DFT results

## ZrAl3-type Pd3Tl (I4/mmm)
r²SCAN results
⟨q_Bader⟩(Pd): -0.15 e
⟨q_Bader⟩(Tl): 0.45 e

## Zr2SnGeTe2 (No. 115)
r²SCAN results
⟨q_Bader⟩(Zr): 1.56 e
⟨q_Bader⟩(Sn): -0.35 e
⟨q_Bader⟩(Ge): -0.82 e
⟨q_Bader⟩(Te): -0.97 e